Calculated properties

tetragonal B₂CaH₈ (space group I-42d)
functional: HSE06
formation enthalpy: -0.36 eV/atom

monoclinic AuBrI₂Rb (space group C2/m), no spin
functional: r2SCAN+rVV10
formation enthalpy: -0.82 eV/atom